Computed values

LiNbO3-type lithium osmate (R3c) was studied in r²SCAN, where its cohesive energy E_c including the spin-orbit interaction equals 5.10 eV per atom.
trigonal Rb2CuIrCl6 (P-3m1) was studied in r2SCAN+rVV10, where its cohesive energy E_c including the spin-orbit interaction equals 3.41 eV per atom.
Within r²SCAN, monoclinic LaHfTa3O11 (C2) is found to have a cohesive energy E_c including the spin-orbit interaction of 7.39 eV per atom.
tetragonal CaPt2O4 (P42/mmc) was studied in r²SCAN, where its cohesive energy E_c including the spin-orbit interaction equals 4.74 eV per atom.
monoclinic La3Mg2TaO9 (P21/c) was studied in r²SCAN, where its cohesive energy E_c including the spin-orbit interaction equals 6.67 eV per atom.
Within r²SCAN, trigonal Ca4Ta2O9 (P-3c1) is found to have a cohesive energy E_c including the spin-orbit interaction of 6.59 eV per atom.